* Al₂GeN₄Zn (space group I4̄2m): optPBE-vdW volume of the unit cell 179.6 Å³, number of formula units Z 2
* AgAsO₃ (space group C2/m): LDA volume of the conventional unit cell (20 atoms) 237.3 Å³
* Cl₆InScTl₂ (space group R3): HSE06 unit cell volume (hexagonal axes) 988.2 Å³, number of atoms in the cell 30
* CuHf₂W (space group P4/mmm): vdW-DF-C09 volume of the conventional unit cell 69.16 Å³, number of formula units Z 1
* Co4In3Sn3 (space group P2/c): r2SCAN unit-cell volume 346.3 Å³, number of atoms in the cell 20
* Mo₅W (space group Cmmm): PBEsol unit-cell volume (12 atoms) 184.7 Å³
* NiO₂₄P₆Sn₂Ti₃ (space group R3): r2SCAN+U unit cell volume (hexagonal axes, 108 atoms) 1400 Å³
* HfWMoC3 (space group P3m1): PET-OMAD-S (machine-learned potential) unit cell volume (6 atoms) 64.97 Å³